Cu₂Al₂TeSe₃ (space group C2, monoclinic) | r2SCAN meta-GGA | vibrational entropy S_vib at T = 50 K 36.8 J/(mol K) | vibrational entropy S_vib at T = 100 K 101.6 J/(mol K) | vibrational entropy S_vib at T = 200 K 204.0 J/(mol K) | vibrational entropy S_vib at T = 298 K 275.2 J/(mol K) | vibrational entropy S_vib at T = 600 K 408.8 J/(mol K) | vibrational entropy S_vib at T = 1000 K 509.6 J/(mol K)
Mg-Ti-Rh compound Mg₃TiRh₄ (space group P4/mmm, tetragonal) | PBEsol+DMFT | electronic heat capacity coefficient 8.056 mJ/(mol K²)
In₄C₂SSe (space group I-4, tetragonal) | GGA-PBEsol | lowest zone-center optical phonon frequency (negative if imaginary) 64.87 1/cm | orientation-averaged linear thermal expansion coefficient α_L(300 K) 5.417 ppm/K | mean Gruneisen parameter ⟨γ⟩ (300 K) 0.795 | constant-pressure heat capacity (Cp) at room temperature 171.52 J/(mol K) | S_298.15 241.68 J/(mol K)
AgMnSe2 (space group P-3m1) | r2SCAN meta-GGA | energy above hull (E_hull) 26 meV/atom | cohesive energy of the solid 3.30 eV atom⁻¹ | N(E_F) 0.34 per eV per atom | unenhanced Sommerfeld coefficient γ 3.24 mJ/(mol K²) | ρ 6.56 g cm⁻³
V12Rh3Si (space group Pmmm) | r2SCAN meta-GGA | energy above hull (E_hull) 2 meV/atom | cohesive energy of the solid 5.22 eV atom⁻¹ | N(E_F) 0.72 per eV per atom | unenhanced Sommerfeld coefficient γ 27.4 mJ/(mol K²) | ρ 7.44 g cm⁻³
barium manganese vanadium oxide BaMn₂V₂O₈ (space group I4₁/acd, tetragonal) | r²SCAN+U | heat capacity at 50 K and constant volume 46 J/(mol K) | heat capacity at 100 K and constant volume 117 J/(mol K) | heat capacity at 200 K and constant volume 204 J/(mol K) | heat capacity at 298 K and constant volume 248 J/(mol K) | heat capacity at 600 K and constant volume 299 J/(mol K) | heat capacity at 1000 K and constant volume 315 J/(mol K)
strontium lanthanum germanide SrLaGe₂ (space group Pmc2₁, orthorhombic) | r2SCAN meta-GGA | energy above hull (E_hull) 60 meV/atom | cohesive energy of the solid 4.16 eV atom⁻¹ | N(E_F) 0.50 per eV per atom | unenhanced Sommerfeld coefficient γ 4.76 mJ/(mol K²) | ρ 5.58 g cm⁻³
hafnium manganese antimonide HfMnSb (space group Pnma, orthorhombic) | r2SCAN meta-GGA | energy above hull (E_hull) 44 meV/atom | cohesive energy of the solid 4.42 eV atom⁻¹ | N(E_F) 0.65 per eV per atom | unenhanced Sommerfeld coefficient γ 4.62 mJ/(mol K²) | ρ 10.3 g cm⁻³ | formation energy E_f calculated with spin–orbit coupling (SOC) -0.371 eV atom⁻¹
LiFe₇Co₁₆Sn₇P (space group F-43m, cubic) | r²SCAN, quasi-harmonic to first order, at constant pressure, with the electrons' part, if any | C_P (r²SCAN, T = 300 K) 752 J/(mol K)
silver zinc vanadium telluride Ag₂ZnVTe₄ (space group I-4, tetragonal) | PBEsol+DMFT | electronic heat capacity coefficient 37.840 mJ/(mol K²)
Ca-Ni-Bi compound CaNiBi₂ (space group P4/nmm, tetragonal) | r²SCAN+rVV10 | energy above hull (E_hull) 60 meV/atom | cohesive energy of the solid 3.48 eV atom⁻¹ | N(E_F) 0.58 per eV per atom | unenhanced Sommerfeld coefficient γ 5.44 mJ/(mol K²) | ρ 8.68 g cm⁻³ | formation energy E_f calculated with spin–orbit coupling (SOC) -0.400 eV atom⁻¹
Nb-V-W compound Nb₆VW₂ (space group C2/m, monoclinic) | r2SCAN meta-GGA | energy above hull (E_hull) 50 meV/atom | cohesive energy of the solid 6.57 eV atom⁻¹ | N(E_F) 1.10 per eV per atom | unenhanced Sommerfeld coefficient γ 23.22 mJ/(mol K²) | ρ 10.63 g cm⁻³ | formation energy E_f calculated with spin–orbit coupling (SOC) 0.015 eV atom⁻¹
lanthanum titanium sulfide LaTi₄S₈ (space group R-3m, rhombohedral) | r2SCAN meta-GGA | energy above hull (E_hull) 13 meV/atom | cohesive energy of the solid 5.33 eV atom⁻¹ | N(E_F) 0.52 per eV per atom | unenhanced Sommerfeld coefficient γ 15.9 mJ/(mol K²) | ρ 3.45 g cm⁻³
Zr₃TiC₂Ga₂ (space group P3m1, trigonal) | PBEsol+DMFT | electronic heat capacity coefficient 6.768 mJ/(mol K²)
ErCoGe2 (space group Cmcm) | r2SCAN meta-GGA | energy above hull (E_hull) 25 meV/atom | N(E_F) 0.41 per eV per atom | unenhanced Sommerfeld coefficient γ 3.84 mJ/(mol K²) | ρ 8.99 g cm⁻³
melt-quenched amorphous SnO₂-GeO₂-WO₃ (molar ratio 50:30:20) | r²SCAN+rVV10 (remark: a learned potential made the glass) | vibrational entropy (300 K) 2.43 k_B per atom | ZPVE 73.4 meV/atom
scandium zirconium selenide ScZr₂Se (space group Cmcm, orthorhombic) | r2SCAN meta-GGA | energy above hull (E_hull) 103 meV/atom | cohesive energy of the solid 5.30 eV atom⁻¹ | N(E_F) 0.56 per eV per atom | unenhanced Sommerfeld coefficient γ 5.32 mJ/(mol K²) | ρ 6.04 g cm⁻³
TaSeBr (space group C2/m, monoclinic) | r²SCAN+rVV10 | energy above hull (E_hull) 18 meV/atom | cohesive energy of the solid 5.13 eV atom⁻¹ | N(E_F) 0.30 per eV per atom | unenhanced Sommerfeld coefficient γ 2.13 mJ/(mol K²) | ρ 8.02 g cm⁻³ | formation energy E_f calculated with spin–orbit coupling (SOC) -0.946 eV atom⁻¹
Na₂Al₂TeS₃ (space group C2, monoclinic) | r²SCAN+rVV10 | heat capacity at 50 K and constant volume 54.4 J/(mol K) | heat capacity at 100 K and constant volume 107.2 J/(mol K) | heat capacity at 200 K and constant volume 158.4 J/(mol K) | heat capacity at 298 K and constant volume 177.6 J/(mol K) | heat capacity at 600 K and constant volume 193.6 J/(mol K) | heat capacity at 1000 K and constant volume 197.6 J/(mol K)
Nd2Zr2O7 (space group Fd-3m) | r2SCAN meta-GGA | vibrational entropy S_vib at T = 50 K 21 J/(mol K) | vibrational entropy S_vib at T = 100 K 68 J/(mol K) | vibrational entropy S_vib at T = 200 K 165 J/(mol K) | vibrational entropy S_vib at T = 298 K 245 J/(mol K) | vibrational entropy S_vib at T = 600 K 415 J/(mol K) | vibrational entropy S_vib at T = 1000 K 549 J/(mol K)
a-Ni₅₀Ti₂₈B₂₂ | r2SCAN meta-GGA (remark: a learned potential made the glass) | vibrational entropy (300 K) 2.98 k_B per atom | ZPVE 50.2 meV/atom
Ga2CrTe4 (space group P-3m1) | r²SCAN+rVV10 | energy above hull (E_hull) 43 meV/atom | cohesive energy of the solid 3.21 eV atom⁻¹ | N(E_F) 0.35 per eV per atom | unenhanced Sommerfeld coefficient γ 5.81 mJ/(mol K²) | ρ 5.65 g cm⁻³ | formation energy E_f calculated with spin–orbit coupling (SOC) -0.368 eV atom⁻¹
PdSbTe4 (space group P2/m) | r²SCAN+rVV10 | energy above hull (E_hull) 49 meV/atom | cohesive energy of the solid 3.06 eV atom⁻¹ | N(E_F) 0.47 per eV per atom | unenhanced Sommerfeld coefficient γ 6.66 mJ/(mol K²) | ρ 7.37 g cm⁻³ | formation energy E_f calculated with spin–orbit coupling (SOC) -0.178 eV atom⁻¹
nickel tungsten phosphide NiWP₂ (space group P6₃/mmc, hexagonal), (10-10) facet, film thickness 8.6 Å | PBEsol+DMFT | electronic heat capacity coefficient 6.208 mJ/(mol K²)
Zr2Rh3Ir3 (space group Pmmm) | r2SCAN meta-GGA | energy above hull (E_hull) 0.0 meV/atom | cohesive energy of the solid 6.91 eV atom⁻¹ | N(E_F) 0.70 per eV per atom | unenhanced Sommerfeld coefficient γ 13.12 mJ/(mol K²) | ρ 14.46 g cm⁻³ | formation energy E_f calculated with spin–orbit coupling (SOC) -0.770 eV atom⁻¹
zirconium indium carbide Zr₅In₂C₃ (space group R-3m, rhombohedral) | r2SCAN meta-GGA | energy above hull (E_hull) 0.0 meV/atom | cohesive energy of the solid 6.49 eV atom⁻¹ | N(E_F) 0.24 per eV per atom | unenhanced Sommerfeld coefficient γ 5.8 mJ/(mol K²) | ρ 6.91 g cm⁻³
Bi2W3O10(TeO3)2 (space group C2/c) | r2SCAN meta-GGA | vibrational entropy S_vib at T = 50 K 58 J/(mol K) | vibrational entropy S_vib at T = 100 K 161 J/(mol K) | vibrational entropy S_vib at T = 200 K 356 J/(mol K) | vibrational entropy S_vib at T = 298 K 518 J/(mol K) | vibrational entropy S_vib at T = 600 K 858 J/(mol K) | vibrational entropy S_vib at T = 1000 K 1136 J/(mol K)
zinc nickel fluoride ZnNiF₄ (space group P-1, triclinic) | r²SCAN+U | vibrational entropy S_vib at T = 50 K 10.2 J/(mol K) | vibrational entropy S_vib at T = 100 K 38.4 J/(mol K) | vibrational entropy S_vib at T = 200 K 99.0 J/(mol K) | vibrational entropy S_vib at T = 298 K 146.4 J/(mol K) | vibrational entropy S_vib at T = 600 K 241.8 J/(mol K) | vibrational entropy S_vib at T = 1000 K 316.2 J/(mol K)
La2MnRh3As4 (space group P-4m2) | r2SCAN meta-GGA | energy above hull (E_hull) 22 meV/atom | cohesive energy of the solid 4.92 eV atom⁻¹ | N(E_F) 0.43 per eV per atom | unenhanced Sommerfeld coefficient γ 10.1 mJ/(mol K²) | ρ 8.23 g cm⁻³
uranium tungsten carbide U₂W₂C₃ (space group C2/m, monoclinic) | r2SCAN meta-GGA | energy above hull (E_hull) 129 meV/atom | cohesive energy of the solid 7.30 eV atom⁻¹ | N(E_F) 0.86 per eV per atom | unenhanced Sommerfeld coefficient γ 14.21 mJ/(mol K²) | ρ 14.53 g cm⁻³ | formation energy E_f calculated with spin–orbit coupling (SOC) -0.225 eV atom⁻¹
Ag-Au-Zn compound Ag₂Au₆Zn₃ (space group C2/m, monoclinic) | r2SCAN meta-GGA | energy above hull (E_hull) 26 meV/atom | cohesive energy of the solid 2.93 eV atom⁻¹ | N(E_F) 0.25 per eV per atom | unenhanced Sommerfeld coefficient γ 6.4 mJ/(mol K²) | ρ 14.56 g cm⁻³ | formation energy E_f calculated with spin–orbit coupling (SOC) -0.144 eV atom⁻¹
Cu-Al compound Cu₂Al₃ (space group P-3m1, trigonal) | r2SCAN meta-GGA | energy above hull (E_hull) 29 meV/atom | cohesive energy of the solid 3.91 eV atom⁻¹ | N(E_F) 0.19 per eV per atom | unenhanced Sommerfeld coefficient γ 2.25 mJ/(mol K²) | ρ 4.75 g cm⁻³